Calculated properties

Formula & Space group & Theory & Unit cell volume (12 atoms) [Å³] & Volume per atom [Å³] \\
\hline
CuBe2O2F & P63/mmc & r²SCAN & 100.8 & 8.400 \\
MgPdIn & F-43m & r2SCAN+rVV10 & 249.7 & 20.81 \\